DFT results

When F6MnMo in P-1 is calculated with r2SCAN+U, the elastic constant (C45) is 0.0 GPa, the elastic constant (C46) is 3.1 GPa and the elastic constant (C56) is -17.1 GPa.